{"formula": "Y4Mg5Ni2", "sg": "P2/m", "xc": "DFT (r2SCAN)", "nearest neighbours (Ni–Ni) [Å]": 2.72, "nearest neighbours (Y–Ni) [Å]": 2.73, "nearest neighbours (Mg–Ni) [Å]": 2.91, "nearest neighbours (Mg–Mg) [Å]": 2.97}
{"formula": "C5H6N10O", "sg": "P-1", "xc": "r2SCAN+rVV10", "nearest neighbours (H–N) [Å]": 1.01, "nearest neighbours (C–N) [Å]": 1.30, "nearest neighbours (O–N) [Å]": 1.35}
{"formula": "Rb2ScNp3O12", "sg": "R-3m", "xc": "DFT (r2SCAN)", "nearest neighbours (Np–O) [Å]": 1.91, "nearest neighbours (Sc–O) [Å]": 2.09, "nearest neighbours (Rb–O) [Å]": 3.34}
{"formula": "YAgS2", "sg": "P-421m", "xc": "DFT (r2SCAN)", "nearest neighbours (Ag–S) [Å]": 2.60, "nearest neighbours (Y–S) [Å]": 2.76}
{"formula": "Sc4Rh2AgIn", "sg": "R-3m", "xc": "DFT (r2SCAN)", "nearest neighbours (Sc–Ag) [Å]": 2.82, "nearest neighbours (Sc–Rh) [Å]": 2.86, "nearest neighbours (Sc–In) [Å]": 2.93}
{"formula": "Cs3In3(PO4)4", "sg": "C2/c", "xc": "DFT (r2SCAN)", "nearest neighbours (P–O) [Å]": 1.53, "nearest neighbours (In–O) [Å]": 2.09, "nearest neighbours (Cs–O) [Å]": 2.91}
{"formula": "C16H15NO2S", "sg": "P-1", "xc": "r2SCAN+rVV10", "nearest neighbours (C–H) [Å]": 1.08, "nearest neighbours (C–O) [Å]": 1.21, "nearest neighbours (C–N) [Å]": 1.31, "nearest neighbours (C–C) [Å]": 1.38, "nearest neighbours (N–S) [Å]": 1.65}
{"formula": "La12In3Sn", "sg": "P4/mmm", "xc": "DFT (r2SCAN)", "nearest neighbours (La–La) [Å]": 3.56, "nearest neighbours (La–Sn) [Å]": 3.56, "nearest neighbours (La–In) [Å]": 3.59}
{"formula": "C10H24GaN3", "sg": "P-1", "xc": "r2SCAN+rVV10", "nearest neighbours (H–C) [Å]": 1.09, "nearest neighbours (N–C) [Å]": 1.44, "nearest neighbours (Ga–C) [Å]": 1.99}
{"formula": "B2 OsAl", "xc": "DFT (r2SCAN)", "nearest neighbours (Os–Al) [Å]": 2.60}
{"formula": "C7H7Cl2NO2S", "sg": "P-1", "xc": "r2SCAN+rVV10", "nearest neighbours (H–N) [Å]": 1.02, "nearest neighbours (C–H) [Å]": 1.08, "nearest neighbours (C–C) [Å]": 1.38, "nearest neighbours (O–S) [Å]": 1.44, "nearest neighbours (C–Cl) [Å]": 1.73}
{"formula": "Ba3CaSi2O8", "sg": "P-3m1", "xc": "DFT (r2SCAN)", "nearest neighbours (Si–O) [Å]": 1.60, "nearest neighbours (Ca–O) [Å]": 2.30, "nearest neighbours (Ba–O) [Å]": 2.47}